Compound; Space group; Method; Result
Rb3Lu2(AsO4)3; R-3c; DFT-r2SCAN; cell volume V (hexagonal axes, 120 atoms) 2028 Å³
Fe₃Rh; P-6m2; DFT-r2SCAN; "volume of the conventional unit cell 50.88 Å³; number of atoms in the cell 4"
SrCa₂N₂; P-3m1; DFT (LDA); "unit cell volume 87.36 Å³; number of atoms in the cell 5"
Hf₃Tl₂C₂; R-3m; DFT-r2SCAN; "unit cell volume (hexagonal axes, Z = 3) 369.6 Å³; volume per atom 17.60 Å³"
YGaAl₂O₆; Pm; DFT-PBEsol; "unit cell volume 224.8 Å³; number of formula units Z 2"
Ca₂TiO₄; P4₁22; SevenNet-l3i5 (machine-learned potential); volume of the conventional unit cell (Z = 4) 388.6 Å³
FeAu2Ni4; R-3m; DFT-PBE; unit cell volume (hexagonal axes, Z = 3) 282.0 Å³
Ni6Al5Si; Cmmm; DFT-r2SCAN; "unit cell volume (Z = 2) 277.4 Å³; volume per atom 11.56 Å³"
CoCu₂In; P4/mmm; DFT (LDA); volume of the unit cell (4 atoms) 50.49 Å³
pyrochlore Gd₂Mo₂O₇; -; r2SCANh; "unit-cell volume 1106 Å³; number of atoms in the cell 88"
Hf₄Zr₃Mn; Pmm2; DFT-PBE; cell volume (8 atoms) 174.0 Å³
GaAlN2; Pmn21; DFT-PBE; "unit cell volume 89.69 Å³; number of formula units Z 2"